Simulation summary

According to r²SCAN, SrGe(BO$_3$)$_2$ (R$\bar{3}$) has an electronic contribution to the dielectric constant of 3.04, a lattice contribution to the static dielectric constant of 5.88, a RI of 1.74, an optical birefringence of 0.112, a below-gap reflectance of 0.074 and an α$_{el}$ of 10.5 Å³ per formula unit.
At the r²SCAN level, Sr5W3O14 (Cc) shows an electronic contribution to the dielectric constant of 4.10, a RI of 2.02, an optical birefringence of 0.023, a below-gap reflectance of 0.115, an α$_{el}$ of 38.3 Å³ per formula unit and a highest polar LO phonon frequency of 954 1/cm.
At the HSE level, Sr2Ni(SeO3)2Cl2 (P21/c) shows an electronic contribution to the dielectric constant of 3.29, a RI of 1.81, an optical birefringence of 0.090, a below-gap reflectance of 0.084 and an α$_{el}$ of 21.8 Å³ per formula unit.
At the r2SCAN+U and HSE06 level, Sr$_2$NiTeO$_6$ (Fm$\bar{3}$m) (remark: has imaginary modes) shows an electronic contribution to the dielectric constant of 3.78, a RI of 1.94, an optical birefringence of 0.000, a below-gap reflectance of 0.103, an α$_{el}$ of 14.2 Å³ per formula unit and a highest polar LO phonon frequency of 783 1/cm.
At the HSE level, Sr$_2$YAlTe$_5$ (Cmc2$_1$) shows an electronic contribution to the dielectric constant of 6.86, a RI of 2.62, an optical birefringence of 0.077, a below-gap reflectance of 0.200 and an α$_{el}$ of 47.0 Å³ per formula unit.
At the r2SCAN and r2SCAN+rVV10 level, wurtz-stannite AgCd$_2$GaSe$_4$ shows an electronic contribution to the dielectric constant of 6.86, a lattice contribution to the static dielectric constant of 2.98, a RI of 2.62, an optical birefringence of 0.022, a below-gap reflectance of 0.200 and an α$_{el}$ of 33.4 Å³ per formula unit.
At the r²SCAN level, Ta2Ni3Se8 (Pbam) shows an electronic contribution to the dielectric constant of 14.5, a lattice contribution to the static dielectric constant of 1.78, a RI of 3.81, an optical birefringence of 0.527, a below-gap reflectance of 0.342 and an α$_{el}$ of 54.9 Å³ per formula unit.
According to r2SCAN and r2SCAN+rVV10, Mg$_2$Sn$_2$As$_3$P (C2) has an electronic contribution to the dielectric constant of 9.22, a lattice contribution to the static dielectric constant of 2.41, a RI of 3.04, an optical birefringence of 0.118, a below-gap reflectance of 0.255 and an α$_{el}$ of 37.3 Å³ per formula unit.
According to HSE, Sc$_2$TiO$_5$ (Cmc2$_1$) has an electronic contribution to the dielectric constant of 4.04, a RI of 2.01, an optical birefringence of 0.034, a below-gap reflectance of 0.112 and an α$_{el}$ of 12.0 Å³ per formula unit.
At the HSE level, RbSb$_2$ (C2/m) shows an electronic contribution to the dielectric constant of 7.73, a RI of 2.78, an optical birefringence of 0.887, a below-gap reflectance of 0.222 and an α$_{el}$ of 19.8 Å³ per formula unit.
At the HSE level, Li$_3$Zn$_2$SbO$_6$ (C2/m) shows an electronic contribution to the dielectric constant of 3.46, a RI of 1.86, an optical birefringence of 0.139, a below-gap reflectance of 0.090 and an α$_{el}$ of 12.4 Å³ per formula unit.
According to r2SCAN and r2SCAN+rVV10, C$_{12}$H$_{20}$ (P$\bar{1}$) has an electronic contribution to the dielectric constant of 2.73, a lattice contribution to the static dielectric constant of 0.05, a RI of 1.65, an optical birefringence of 0.148, a below-gap reflectance of 0.061 and an α$_{el}$ of 20.0 Å³ per formula unit.
According to HSE, Ba$_3$SrRhO$_6$ (R$\bar{3}$c) has an electronic contribution to the dielectric constant of 4.48, a RI of 2.12, an optical birefringence of 0.021, a below-gap reflectance of 0.128 and an α$_{el}$ of 23.6 Å³ per formula unit.
According to r2SCAN and r2SCAN+rVV10, PdP$_2$S$_6$ (C2) has an electronic contribution to the dielectric constant of 10.9, a lattice contribution to the static dielectric constant of 1.31, a RI of 3.31, an optical birefringence of 1.188, a below-gap reflectance of 0.287 and an α$_{el}$ of 34.4 Å³ per formula unit.
At the HSE level, YAgCr$_2$O$_8$ (I$\bar{4}$) shows an electronic contribution to the dielectric constant of 4.90, a RI of 2.21, an optical birefringence of 0.067, a below-gap reflectance of 0.143 and an α$_{el}$ of 19.4 Å³ per formula unit.
At the r²SCAN level, BiAlO3 (Pmc21) shows an electronic contribution to the dielectric constant of 5.07, a lattice contribution to the static dielectric constant of 39.8, a RI of 2.25, an optical birefringence of 0.197, a below-gap reflectance of 0.148 and an α$_{el}$ of 8.04 Å³ per formula unit.